Within DD-RSH-CAM, a Ge self-interstitial in orthorhombic Bi2GeO5 in Cmc2_1, orthorhombic (remark: further charges may be stable) is found to have a zero-phonon line energy E_ZPL for capture of a hole by the defect with charge +3 of 2.97 eV and a ⟨ħω⟩ (h⁺ capture, initial q = +3) of 39 meV.
A W dopant on a Zr site in HfZrO4 in Cmmm, orthorhombic was studied in DD-RSH-CAM, where its zero-phonon line energy E_ZPL for capture of a hole by the defect with charge +1 equals 3.35 eV, its reorganization energy for hole capture by the q = +1 defect equals 1.32 eV, its ⟨ħω⟩ (h⁺ capture, initial q = +1) equals 80 meV, its HR factor S, lower limit (h⁺ capture, charge state +1) equals 16.4, its classical NMP hole-capture barrier (initial charge state +1) equals 0.78 eV and its emission peak energy for radiative hole capture in charge state +1 equals 2.03 eV.
Antisite Ta on the Na sublattice in rhombohedral NaBa3TaO6 in R-3c, rhombohedral was studied in r2SCAN with HSE06 band edges (remark: further charges may be stable), where its zero-phonon line energy E_ZPL for capture of a hole by the defect with charge +3 equals 3.21 eV, its reorganization energy for hole capture by the q = +3 defect equals 0.94 eV, its ⟨ħω⟩ (h⁺ capture, initial q = +3) equals 64 meV, its HR factor S, lower limit (h⁺ capture, charge state +3) equals 14.7 and its emission peak energy for radiative hole capture in charge state +3 equals 2.27 eV.
Within r2SCAN with HSE06 band edges, Zn on Ba's site in BaZn2O3 in Immm (remark: further charges may be stable) is found to have a zero-phonon line energy E_ZPL for capture of a hole by the defect with charge -2 of 2.75 eV, a reorganization energy for hole capture by the q = -2 defect of 1.43 eV, a ⟨ħω⟩ (h⁺ capture, initial q = -2) of 24 meV, a HR factor S, lower limit (h⁺ capture, charge state -2) of 60.6, a classical NMP hole-capture barrier (initial charge state -2) of 0.31 eV and an emission peak energy for radiative hole capture in charge state -2 of 1.33 eV.